{"compound": "(001)-oriented tetragonal Ca2Mg2As2O surface", "space_group": "I4/mmm", "method": "r2SCAN", "surface ionization energy [eV]": 3.3}